- SrCaLaI7 in C2/m: r2SCAN+rVV10 cell volume V (40 atoms) 2690 Å³
- TiTaSb in I4/mmm: PET-MAD-S 1.6 (machine-learned potential) unit cell volume (12 atoms) 233.2 Å³